compound; symmetry; theory; result
langasite-type La3Ga5HfO14; -; r2SCAN meta-GGA; "mh* (ab plane) 7.3 m_0; c-axis hole effective mass 2.1 m_0"
C14H16B2FeO4; C2/m, No. 12; r2SCAN+rVV10; mh* along b 49 m_0
RbV2O6H; C2/c; r2SCAN meta-GGA; "hole effective mass at 19° from the normal to the bc plane 7.3 m_0; mh at 19° to [001] 26 m_0; mh* along b 48 m_0"
SrNb2O6; P63/mcm; r2SCAN meta-GGA; "mh* (ab plane) 4.8 m_0; c-axis hole effective mass 1.8 m_0"
Zn3Sn2O7; Cmc21, No. 36; r2SCAN meta-GGA; "hole effective mass along [100] 1.2 m_0; c-axis hole effective mass 5.5 m_0; mh* along b 7.3 m_0"
TlCuCoCl4; I-4, No. 82; r2SCAN+U+rVV10; "mh* (ab plane) 8.7 m_0; c-axis hole effective mass 6.9 m_0"
LiCdBO3; P-1, No. 2; r2SCAN meta-GGA; "hole effective mass at 17° from [011] 2.6 m_0; hole effective mass at 15° from [1−11] 4.1 m_0; hole effective mass at 24° from [10−1] 14 m_0"
YAu3F12; R-3c; r2SCAN meta-GGA; "mh* (ab plane) 16 m_0; c-axis hole effective mass 8.0 m_0"
C14H10N2O4S; P-1, No. 2; r2SCAN+rVV10; "hole effective mass along [100] 2.1 m_0; effective hole mass at 24 degrees from the direction perpendicular to the a–c plane 32 m_0"
SrMgAsBr; R-3m, No. 166; r2SCAN+rVV10; mh* (ab plane) 0.95 m_0
MgMn4Cr2O12; C2; r2SCAN+U+rVV10; "hole effective mass along [100] 4.3 m_0; mh* along b 4.7 m_0; hole effective mass perpendicular to the ab plane 32 m_0"
Ba2SrWN4; Pmn21, No. 31; r2SCAN meta-GGA; "mh* along b 0.92 m_0; hole effective mass along [100] 1.6 m_0; c-axis hole effective mass 2.0 m_0"